Computed values

compound  symmetry  system  theory  remark  result  expt.
ordered Na₀.₅Li₀.₅YF₄  Cmcm  -  r²SCAN  -  a-axis hole effective mass 4.3 m0; hole effective mass along the b axis 7.1 m0; effective mass of holes in the c direction 12 m0  -
PbLiP₃O₉  P-1  -  r²SCAN  -  gravimetric heat capacity at constant volume (298 K) 0.504 kJ/(kg K)  -
Ba2YCu4O8  Cmmm  -  r²SCAN  -  d ln M/d ln V 0.20; bulk modulus of elasticity 112 GPa  bulk modulus 118 GPa (powder, neutron diffraction)
AlCuP₂Se₆  R3  600 K  r²SCAN+rVV10  -  cubic-to-harmonic force ratio in percent at classical thermal displacements 24; percent of heat-carrying phonon scattering due to four-phonon processes 24; wave-like tunneling share of κL in percent 17  -
Sc4SeS5  Pm  -  r²SCAN  -  formation enthalpy -2.15 eV/atom  -
Hf₆ScN₈(1 1 0)  Fm-3m  top layer a half layer of Hf₄N₄, then ScHf₂N₄  r²SCAN  -  vertical relaxation of surface nitrogen (negative towards the centre of the slab) -0.01 angstrom; vertical relaxation of surface hafnium (negative towards the centre of the slab) -0.24 angstrom  -
Zr6ZnAl  P4/mmm  -  r²SCAN  metallic, and in good metals electrons carry most of the heat  B/G 1.87; vl 5.15 km/s; transverse speed of sound 2.88 km/s; Debye-averaged speed of sound 3.20 km/s; Debye temperature 347 K; amorphous limit of the lattice thermal conductivity 0.80 W/m-K  -
Ba2CaMoO6  Fm-3m  -  r²SCAN  has imaginary modes  largest imaginary phonon frequency -77 1/cm; maximum phonon frequency 811 1/cm  -
Au₅Pd₄  Immm  -  r²SCAN  -  mean atoms-in-molecules (AIM) basin volume for Pd 15.2 Å³; mean atoms-in-molecules (AIM) basin volume for Au 17.2 Å³  -
SnPd₅Si  P4/mmm  negative charge carriers (e⁻)  r²SCAN+SOC  The undoped crystal's own electrons and holes change the coefficient by 10 μV/K or more up to 10²¹ per cm³ at 300 K, up to 10²¹ at 600 K and up to 10²¹ at 900 K, and the second set's often at heavier doping and lower temperature too. Those values, of which some even have their sign reversed, hang on the overlap, and on giving electrons and holes the same relaxation time  Seebeck coefficient S at T = 300 K and doping concentration 1e+18 cm⁻³ 4 μV K⁻¹; Seebeck coefficient S at T = 300 K and doping concentration 1e+19 cm⁻³ 4 μV K⁻¹; Seebeck coefficient S at T = 300 K and doping concentration 1e+20 cm⁻³ 3 μV K⁻¹; Seebeck coefficient S at T = 300 K and doping concentration 1e+21 cm⁻³ -1 μV K⁻¹  -
GaZn₄Rh₅  P4/mmm  -  r²SCAN  -  a-axis resistivity at 300 K 4.3 μΩ cm; electrical resistivity along the c axis at 300 K 6.3 μΩ cm  -
Sn₂Mg₂Y  Cmcm  -  r²SCAN  -  interband part of Im ε(ω) at a photon energy of 0.5 eV 81; interband part of Im ε(ω) at a photon energy of 0.75 eV 47; interband part of Im ε(ω) at a photon energy of 1 eV 36; interband part of Im ε(ω) at a photon energy of 1.25 eV 28; interband part of Im ε(ω) at a photon energy of 1.5 eV 33; interband part of Im ε(ω) at a photon energy of 2 eV 26  -
NbAg₃S₂TeSe  Cm  (001) biaxial strain, ε = +1%  r²SCAN  -  lattice parameter a 8.498 angstrom; unit-cell parameter b 9.128 angstrom; lattice parameter c 6.141 angstrom; mass per unit volume 4.798 g/cm³; average nearest-neighbor distance ⟨dNN⟩ 2.474 angstrom; minimum first-shell distance around Te 2.735 angstrom  -
AmVP₂O₈  C2/m  -  r²SCAN+U  -  3p orbital population per P atom (occupied states) 1.0; VBM-referenced center of mass of the occupied P 3p partial DOS -6.73 eV; 2p orbital population per O atom (occupied states) 5.0; VBM-referenced center of mass of the occupied O 2p partial DOS -4.47 eV  -
film of a-Nb₀.₈Ti₀.₂O₂.₀₆N₀.₂₃ on 4H-SiC  -  -  dielectric-dependent PBE0  a learned potential made the glass  calculated gate dielectric bandgap 4.389 eV  -
interface between Pt₃Be and a-SiO₂  -  -  r²SCAN with HSE06 band edges  a learned potential made the glass; doubtful  φBp 4.24 eV  -